## rhombohedral Sb$_{10}$Se$_3$ in #166
r²SCAN+rVV10 results
V/N: 29.4 Å³ per atom

## orthorhombic Mn$_2$SnTe$_4$ in #65
LDA results
remark: not the ground state
lowest zone-center optical phonon frequency (negative if imaginary): 48.71 cm-1